Computed values

| Compound | Space group | Case | Theory | Result | experimental value |
|---|---|---|---|---|---|
| cubic calcium fluoride (CaF2) | - | starting from the Immm structure | PET-OMAD-S (machine-learned potential) | lowest optical phonon at the zone centre (negative if imaginary) 250.1 cm⁻¹; mean linear thermal expansion coefficient at 300 K 19.32 10⁻⁶/K; mean Grüneisen parameter at 300 K 1.763; heat capacity at constant pressure at 300 K 67.83 J/(mol K); entropy at 298.15 K 69.45 J/(mol K) | linear thermal expansion coefficient 19.5 10⁻⁶/K (293 K), Grüneisen parameter 1.89 (high-temperature value, thermal expansion), heat capacity 67.03 J/(mol K) (fluorite, 298 K), standard entropy 68.87 J/(mol K) |
| Pd₂Zr₆O | P2₁/c | - | r2SCAN meta-GGA | energy above hull 76 meV/atom; cohesive energy 5.94 eV/atom; states at Fermi level 0.68 per eV per atom; unenhanced Sommerfeld coefficient 14.49 mJ/(mol K²); density 7.41 g/cm³ | - |
| TiCo2Ge | Fm-3m | - | PBEsol+DMFT | electronic heat capacity coefficient γ 25.836 mJ/(mol K²) | - |
| boron carbide (B₄C) | Cm | - | a learned potential, harmonic, on a structure that the potential relaxed and DFT didn't | ratio of the lowest phonon gap's upper edge to its lower (1 if there is no gap) by a learned potential 1.06; zero-point energy by a learned potential 141.0 meV per atom; vibrational entropy at 298 K by a learned potential 25.5 J/(mol K) | B4C (phase not stated): standard entropy 6.47 cal/(mol K) (298 K, nonstoichiometric phase) |
| perovskite-type Rh₃ScB | - | - | r2SCAN meta-GGA | energy above hull 0.0 meV/atom; cohesive energy 6.11 eV/atom; states at Fermi level 0.68 per eV per atom; unenhanced Sommerfeld coefficient 8.00 mJ/(mol K²); density 8.84 g/cm³ | - |
| epsilon-SnCu₃ | Cmcm | - | r2SCAN meta-GGA | vibrational entropy (50 K) 18.4 J/(mol K); vibrational entropy (100 K) 57.6 J/(mol K); vibrational entropy (200 K) 116.0 J/(mol K); vibrational entropy (298 K) 153.6 J/(mol K); vibrational entropy (600 K) 222.0 J/(mol K); vibrational entropy (1000 K) 272.4 J/(mol K) | - |
| Fe4AlGe | C2/m | - | r2SCAN meta-GGA | energy above hull 39 meV/atom; cohesive energy 4.46 eV/atom; states at Fermi level 0.42 per eV per atom; unenhanced Sommerfeld coefficient 5.94 mJ/(mol K²); density 7.20 g/cm³ | - |
| ordered Ni₂Ge₀.₅Si₀.₅ | P4/mmm | - | PBEsol+DMFT | electronic heat capacity coefficient γ 3.024 mJ/(mol K²) | - |